{"formula": "largely disordered PtY on amorphous ZrO2", "xc": "DFT-r2SCAN", "remark": "a learned potential made the glass", "vacuum WF of the gate electrode with the dielectric removed [eV]": 2.987, "unrelaxed W_sep [J m⁻²]": 3.907}
{"formula": "Mg3Ti/HfO2 stack", "xc": "DFT-r2SCAN", "remark": "a learned potential made the glass", "vacuum WF of the gate electrode with the dielectric removed [eV]": 3.470}
{"formula": "IrW/Al2O3 stack", "xc": "DFT-r2SCAN", "remark": "a learned potential made the glass", "vacuum WF of the gate electrode with the dielectric removed [eV]": 4.676, "unrelaxed W_sep [J m⁻²]": 2.291}
{"formula": "largely disordered Cd3Ir/ZrO2 stack, interfacial oxygen 4.5 nm⁻²", "xc": "DFT-r2SCAN", "remark": "a learned potential made the glass", "vacuum WF of the gate electrode with the dielectric removed [eV]": 5.113}
{"formula": "largely disordered Zn3Zr/HfO2 stack, interfacial oxygen 4.5 nm⁻²", "xc": "DFT-r2SCAN", "remark": "a learned potential made the glass", "vacuum WF of the gate electrode with the dielectric removed [eV]": 4.594}